First-principles data

Cs3CeY2S6 (C2/m, #12) by r2SCAN+rVV10 → formation energy from the elements -2.16 eV per atom
Pd5Sn2 (P4/mmm, #123) by hybrid DFT (HSE06) → formation energy from the elements -0.68 eV per atom